formula  symmetry  method  inverse range of the dielectric screening [Å⁻¹]
ZnB₃As₃Se  R3m  a fit to the RPA's screening (on r2SCAN's bands)  1.31
HoAgTe₂  P-42₁m  a fit to the RPA's screening (on r2SCAN's bands)  1.22